Computed values

Task: estimate the r2SCAN+rVV10 result for Mg$_{30}$HgZnSe$_{31}$ in #99.
Answer: net magnetic moment μ 0.00 μB/atom

Task: estimate the r2SCAN result for LaAgTiO$_4$ in #129.
Answer: calculated bandgap energy 1.93 eV

Task: estimate the HSE06 result for MgCdZn2S4 in P-42m.
Answer: softest optical mode frequency at q = 0 (negative if unstable) 73.11 cm⁻¹

Task: estimate the r2SCAN result for La$_8$CoNiIr$_2$ in #65.
Answer: reflectivity (450 nm) 41 %, reflectivity (550 nm) 50 %, reflectivity (633 nm) 60 % and reflectivity (650 nm) 60 %

Task: estimate the r2SCAN result for Mg$_2$HfNb$_3$N$_6$ in #12.
Answer: hyperbolic window width 0.57 eV and mean imaginary dielectric constant ε₂ due to interband transitions at wavelengths of 800 to 2500 nm 23

Q: What does r2SCAN give for Mg$_2$Co$_2$Si in #127 (in the Mg$_2$Co$_2$Ge lattice)?
A: The electronic DOS in a window of about ±0.2 eV centered on the Fermi energy is 0.711 states/eV per atom, the Hill shear modulus is 58.62 GPa, the Hill Young's modulus E$_H$ is 146.2 GPa, the elastic constant C$_{11}$ is 178.6 GPa, the elastic constant C$_{12}$ is 96.45 GPa and the elastic constant C$_{13}$ is 40.97 GPa.

Q: What does r2SCAN shifted to the HSE06 gap give for SrGaPaO$_5$ in #15?
A: The principal refractive index at 589 nm (27° from a) is 1.85, the refractive index n along [010] at λ = 589 nm is 1.87 and the refractive index at 589 nm at 50° to the c axis is 1.87.

Task: estimate the r2SCAN result for Sr$_4$V$_2$O$_9$ in #165.
Answer: V$_{zz}$(V) 0.92 ×10²¹ V/m², (V$_{xx}$ − V$_{yy}$)/V$_{zz}$ at the V site 0.00, magnitude of the V quadrupole coupling constant 1.15 MHz and highest V NQR frequency 0.247 MHz

Q: What does HSE06 give for the (010) surface of LaLu$_2$AlO$_6$ in #31 (11.1 Å thick layer)?
A: The valence band maximum below the vacuum level is 5.59 eV.

Task: estimate the PBEsol result for NbCu$_3$Al$_2$ in #194.
Answer: elastic constant C$_{33}$ 274.2 GPa, elastic constant C$_{44}$ 47.02 GPa, VRH Poisson's ratio 0.315, longitudinal sound speed in the polycrystalline material 5.883 km/s, isotropic aggregate V$_S$ 3.055 km/s and Debye temperature Θ$_D$ from the average sound velocity 427.0 K

Q: What does MACE-MPA-0 (machine-learned potential) give for Ti$_2$TaFe in #123?
A: The elastic constant C$_{44}$ is 69.73 GPa, the VRH Poisson's ratio is 0.386, the longitudinal sound speed in the polycrystalline material is 4.796 km/s, the isotropic aggregate V$_S$ is 2.070 km/s and the Debye temperature Θ$_D$ from the average sound velocity is 280.6 K.

Task: estimate the r2SCAN result for Sr$_4$PtCu$_3$ in #25.
Answer: mass per unit volume 5.51 g/cm3, decomposition energy (negative if stable) 33 meV/atom, cohesive energy 3.35 eV/atom and total DOS at the Fermi energy 0.44 per eV per atom

Q: What does r2SCAN give for WRu$_7$ in #187?
A: The DOS at the Fermi level (SOC included) is 0.77 per eV per atom and the cohesive energy with SOC is 6.33 eV/atom.

Task: estimate the r2SCAN result for Ti$_2$Se$_3$ in #167.
Answer: net magnetic moment μ 0.40 μB/atom

Task: estimate the r2SCAN with spin–orbit coupling result for electrons in anatase HfO2 in I41/amd.
Answer: thermopower S with 1e+18 carriers/cm³ at 600 K -550 μV K⁻¹, thermopower S with 1e+19 carriers/cm³ at 600 K -353 μV K⁻¹, thermopower S with 1e+20 carriers/cm³ at 600 K -168 μV K⁻¹ and thermopower S with 1e+21 carriers/cm³ at 600 K -47 μV K⁻¹

Q: What does r2SCAN give for InGa$_4$Al$_2$As$_7$ in #160?
A: The volume is 23.6 Å³/atom.